DFT results

MACE-MPA-0 (machine-learned potential) predicts that CsVCl₆ (C2/m) (remark: doubtful: it relaxed to a cell whose proportions differ from the given one's by over 8%) has a unit cell volume of 538.0 Å³, a number of atoms in the cell of 16 and a volume per atom of 33.63 Å³. PBEsol+D3(BJ) predicts that Sr₂AuN (R3̄m) has a unit cell volume (hexagonal axes) of 267.1 Å³ and a number of formula units Z of 3. r2SCAN predicts that KSnI₃ (Pnma) has a volume of the conventional unit cell of 833.6 Å³ and a number of formula units Z of 4. r2SCAN+rVV10 gives MgCd₂MnTe₄ (Pnma) a unit cell volume (32 atoms) of 1076 Å³. SevenNet-0 (machine-learned potential) gives LaC₂ (Fmmm) a cell volume of 205.5 Å³, a number of atoms in the cell of 12 and a volume per atom of 17.12 Å³. r2SCAN predicts that MgCu₄Sn (F4̄3m) has a unit cell volume of 341.3 Å³, a number of formula units Z of 4 and a volume per atom of 14.22 Å³. r2SCAN predicts that ScCo2Al (Pmma) has a volume of the conventional unit cell (8 atoms) of 119.7 Å³ and a volume per atom of 14.96 Å³. r2SCAN predicts that Ca₆MgCd₃In₂ (I4mm) has a volume of the unit cell of 682.3 Å³ and a number of atoms in the cell of 24. rVV10 gives Cu₂ZrCl₆ (R3) a cell volume V (hexagonal axes) of 630.6 Å³ and a number of formula units Z of 3. WC predicts that Fe₂Co₂PdNi₃ (Pmm2) has a unit cell volume (Z = 1) of 90.12 Å³. r2SCAN+rVV10 gives LiCuGa₂Se₄ (Pc) a unit-cell volume of 355.0 Å³ and a number of formula units Z of 2. MACE-MPA-0 (machine-learned potential) gives MgNi₂Al (Fm3̄m) a unit-cell volume of 208.2 Å³ and a number of atoms in the cell of 16. r2SCAN+rVV10 gives HgSiSe₃ (P2₁) a cell volume V of 534.6 Å³ and a number of formula units Z of 4. revPBE predicts that Mg₂SSe (P4̄m2) has a unit cell volume (4 atoms) of 104.8 Å³. PBEsol gives PtCu3 (Pm-3m) a conventional cell volume of 49.32 Å³ and a number of atoms in the cell of 4. r2SCAN gives BaSrCa₄Ru₈Si₈ (Amm2) a volume of the unit cell (44 atoms) of 878.7 Å³. PBEsol predicts that fluorite-type SiO₂ has a conventional cell volume (12 atoms) of 93.48 Å³. r2SCAN predicts that Cs₄CdPb₃Br₁₂ (Im3̄m) has a volume of the conventional unit cell (40 atoms) of 1593 Å³ and a volume per atom of 39.82 Å³. HISS gives Cu₂CdVS₂Se₂ (Fmm2) a conventional cell volume of 683.8 Å³, a number of formula units Z of 4 and a volume per atom of 21.37 Å³. PBE gives Nb₄C₃N₂ (C2/m) a unit cell volume (Z = 2) of 228.2 Å³. r2SCAN predicts that K₂TiAs₂ (Ibam) has a unit cell volume (Z = 4) of 628.4 Å³ and a volume per atom of 31.42 Å³. r2SCAN+U+rVV10 gives NiP₄O₁₁ (P2₁/c) a conventional cell volume of 805.8 Å³ and a number of atoms in the cell of 64. r2SCAN gives VFeB₃ (Cmcm) a unit cell volume (Z = 4) of 156.8 Å³ and a volume per atom of 7.840 Å³. r2SCAN gives Ca₂PuO₄ (Pbam) a cell volume V (Z = 2) of 200.2 Å³. r2SCAN gives AgBiO₂ (C2/m) a volume of the unit cell (Z = 4) of 295.4 Å³. r2SCAN+rVV10 gives Cs₃Nd₂SmS₆ (C2/m) a cell volume of 733.4 Å³ and a number of formula units Z of 2. rev-vdW-DF2 predicts that TaMo₃S₅Se₃ (P3m1) has a volume of the unit cell of 229.9 Å³ and a number of formula units Z of 1. r2SCAN predicts that Pd₃SbO₈ (R3̄m) has a cell volume V (hexagonal axes) of 488.9 Å³, a number of atoms in the cell of 36 and a volume per atom of 13.58 Å³. LDA predicts that LiHfRhPb (F4̄3m) has a unit cell volume (16 atoms) of 262.0 Å³. r2SCANh predicts that Sr₂LuSbO₆ (Fm3̄m) has a unit-cell volume of 554.0 Å³ and a number of atoms in the cell of 40. r2SCAN gives Fr₂MgF₄ (I4/mmm) a conventional cell volume of 273.3 Å³ and a number of atoms in the cell of 14. PET-OMat-S (machine-learned potential) predicts that Zr₂AgAl₂ (P4/mbm) has a unit cell volume of 192.9 Å³ and a number of atoms in the cell of 10.